At the r2SCAN+rVV10 level, P63/mmc Mo2GaC(0001) on Pnma Cs2S(100) (remark: this method failed a lab check: work of separation) shows a work of interfacial separation of 0.372 J m-2. At the r²SCAN level, intermetallic MnPd$_2$Cu$_5$ [Pbam] shows a magnetization M of 0.00 Bohr magnetons per atom. At the r²SCAN level, pyrochlore Y$_2$Mo$_2$O$_7$ shows a mass density of 5.91 g/cm^3, a decomposition energy ΔE$_d$ (compound minus competing phases) of 53 meV/atom, a cohesion energy of 6.48 eV atom⁻¹ and a total density of states (TDOS) at E$_F$ of 0.23 per eV per atom. At the r²SCAN level, D023 zirconium trialuminide [I4/mmm] shows a reflectivity (450 nm) of 54 %, a reflectivity (550 nm) of 59 %, a reflectivity (633 nm) of 59 % and a reflectivity (650 nm) of 59 %. At the r2SCAN+DMFT at 600 K level, tetragonal Ba3Fe2Sc2GePO5 [I4mm] (double counting: following, bands: r2scan, kelvin: 600) shows a smaller of the magnetic-ion shares of the valence and conduction band edge states in DMFT, taken as 0 when no gap exists or a wide band sets it of 0.00 %. At the r²SCAN level, lanthanum zinc silicide (La$_2$Zn$_2$Si$_3$) [Cmcm] shows a L* value of 78, a CIELAB a* (+ red, − green) of 0.00, a color parameter b* of 3 and a colour coordinate C* (CIELAB) of 3. According to r²SCAN, the cubic inverse perovskite Ca$_3$SiO(110) surface (outermost layer a half layer of Ca, subsurface CaSiO) (remark: The ionisation energy lies outside the usual range, so it may be wrong) has a surface energy σ of 0.85 J m-2. At the rev-vdW-DF2 level, a Bi-for-Si substitution (BiSi) in antifluorite magnesium silicide (1 out of 16) shows a theoretical HOMO-LUMO energy gap ΔE$_{HL}$ of 0.000 eV. According to r²SCAN, intermetallic NiPd$_2$Al$_3$ [P4/mmm] has a hyperbolic bandwidth of 0.00 eV and an average interband contribution to Im(ε) in the 800–2500 nm range of 6.0. According to r2SCAN+U, potassium titanium fluoride (K$_5$Ti$_3$F$_{14}$) [P4/mnc] has a ΔE$_f$ of -3.46 eV atom⁻¹. According to r²SCAN, V$_5$SiC$_2$ [I4/mcm] has a ΔE$_f$ of -0.61 eV atom⁻¹. According to r2SCAN with HSE06 band edges, a Cr$_3$Si/CdSe(0001) Schottky contact (remark: this method failed a lab check: a barrier's change between two contacts on one III–V crystal; this method failed a lab check: a barrier's change between two nitrides or other such compounds on Si or Ge) has a Schottky barrier to the conduction band of -0.48 eV and a Schottky barrier to the valence band of 1.89 eV. At the r2SCAN+rVV10 level, BaP3 [P21/c] shows a phonon cut-off frequency ν$_{max}$ of 462 cm⁻¹, a first moment of the normalized phonon density of states of 220 cm⁻¹, a θ$_D$ (from mean phonon frequency) of 422 K, a width of the largest phonon bandgap of 173 cm⁻¹, a zero-point energy (ZPE) of 41.0 meV/atom and a mass-specific isochoric heat capacity at 298 K of 0.384 J/(g K). At the r²SCAN level, lanthanum osmium oxide (La$_3$Os$_2$O$_{10}$) [C2/m] shows a shear modulus G of 57 GPa and a Young's modulus of 150 GPa. At the r2SCAN+rVV10 level, a cubic LaZn(110)/half-Heusler HoAuSn(110) stack shows a minimum distance across the interface d$_{min}$ of 2.60 angstrom and an interfacial dipole of -0.89 eV. At the r2SCAN + SOC level, holes in Se2S [C2] shows a Seebeck coefficient S at T = 900 K and doping concentration 1e+18 cm⁻³ of 727 μV/K, a Seebeck coefficient S at T = 900 K and doping concentration 1e+19 cm⁻³ of 530 μV/K, a Seebeck coefficient S at T = 900 K and doping concentration 1e+20 cm⁻³ of 332 μV/K and a Seebeck coefficient S at T = 900 K and doping concentration 1e+21 cm⁻³ of 142 μV/K.